Pb₂Sn₂HgS₅ [Cm, no. 8]
functional: DFT (PBEsol)
conduction-band effective mass: 0.25 mₑ